Calculated properties

When V2Mn2Fe2GeSi4 (Ibam, no. 72) (double counting: fixed, kelvin: 600) is calculated with PBEsol+DMFT at 600 K with a fixed double counting, the relative DMFT spectral weight of the magnetic ions at the poorer gap edge (taken as 0 for no gap or a gap set by a wide band) is 0.00 %.